{"compound": "RhSn", "space_group": "P63/mmc", "method": "PBE", "unit-cell volume [Å³]": 78.22, "number of atoms in the cell": 4, "volume per atom [Å³]": 19.55}
{"compound": "Cs2LiInCl6", "space_group": "P-3m1", "method": "PBEsol", "unit-cell volume (10 atoms) [Å³]": 280.8}